Calculated properties

PBE predicts that rhombohedral InPrTe2 (R-3m) has a cell volume V (hexagonal axes, 12 atoms) of 438.8 Å³ and a volume per atom of 36.57 Å³.
r2SCAN+rVV10 gives cubic NbAg3S4 (P-43m) a unit cell volume of 214.7 Å³, a number of formula units Z of 1 and a volume per atom of 26.84 Å³.
LDA gives monoclinic Ti6Zr3CN2 (C2/m) a volume of the unit cell of 349.6 Å³ and a number of atoms in the cell of 24.
r²SCAN gives cubic MgKH3 (Pm-3m) a unit-cell volume (Z = 1) of 63.60 Å³.
PET-MAD-S 1.6 (machine-learned potential) predicts that LiAgF2 (Pmn21) has a cell volume V of 102.5 Å³ and a number of atoms in the cell of 8.
B1WC gives orthorhombic ordered CdSe0.5S0.5 (Cmmm) a unit cell volume of 442.1 Å³, a number of atoms in the cell of 16 and a volume per atom of 27.63 Å³.
r²SCAN predicts that trigonal CSi3 (P3m1) has a unit cell volume (Z = 2) of 117.8 Å³ and a volume per atom of 14.73 Å³.
vdW-DF3-opt2 gives hexagonal Al5Co2 (P63/mmc) a unit cell volume (Z = 4) of 381.6 Å³ and a volume per atom of 13.63 Å³.
r²SCAN gives trigonal SnAl2Ga3Nd3O14 (P321) a volume of the unit cell (Z = 1) of 293.9 Å³.
WC predicts that cubic PbO (P213) has a volume of the conventional unit cell of 151.4 Å³, a number of formula units Z of 4 and a volume per atom of 18.93 Å³.
r²SCAN predicts that tetragonal SnSi2 (I41/amd) has a unit cell volume of 295.1 Å³, a number of formula units Z of 4 and a volume per atom of 24.59 Å³.
SevenNet-0 (machine-learned potential) gives tetragonal SnCa6Sr (P4/mmm) a unit cell volume of 306.1 Å³ and a number of formula units Z of 1.
r2SCAN+U predicts that orthorhombic Mn2CoO4 (Cmcm) has a cell volume (Z = 4) of 272.7 Å³.
r²SCAN predicts that tetragonal Cs2GeI2Cl4 (I4/mmm) has a cell volume V of 628.4 Å³, a number of formula units Z of 2 and a volume per atom of 34.91 Å³.
PBEsol predicts that monoclinic CoAl7MoW2 (Cm) has a unit-cell volume of 316.3 Å³ and a number of formula units Z of 2.
HSEsol predicts that AgSi2BP4 (I-42m) has a unit cell volume (Z = 2) of 265.8 Å³.
PET-MAD-S 1.6 (machine-learned potential) predicts that orthorhombic HfO2 (P21212) has a conventional cell volume (12 atoms) of 130.3 Å³ and a volume per atom of 10.86 Å³.
PBEsol predicts that tetragonal CrVNb2 (P4/mmm) has a volume of the unit cell (4 atoms) of 59.24 Å³.
r2SCAN+rVV10 predicts that Rb2CuPd2S4 (Fmmm) has a volume of the unit cell (Z = 4) of 861.5 Å³ and a volume per atom of 23.93 Å³.
PET-OMAD-S+D3(BJ) (machine-learned potential) predicts that tetragonal Ga5P4As (I-4m2) has a cell volume of 400.2 Å³ and a number of formula units Z of 2.
vdW-DF2 predicts that monoclinic PdNiV4 (P2/m) has a unit cell volume of 84.08 Å³, a number of atoms in the cell of 6 and a volume per atom of 14.01 Å³.
MACE-MPA-0 (machine-learned potential) predicts that trigonal InPd (P3m1) has a unit cell volume of 80.05 Å³ and a number of formula units Z of 2.
MACE-MPA-0 (machine-learned potential) gives rhombohedral ordered Mg0.25Cd0.5Zn0.25Te (R3m) a unit-cell volume (hexagonal axes) of 1655 Å³, a number of atoms in the cell of 48 and a volume per atom of 34.47 Å³.
r2SCAN+rVV10 gives Sc4SeS3Cl4 (Fmm2) a cell volume V (Z = 4) of 1123 Å³.